DFT results

Ca2O2Cl3 (C2/m) was studied in HSE06, where its unit cell volume equals 324.6 Å³ and its number of formula units Z equals 2.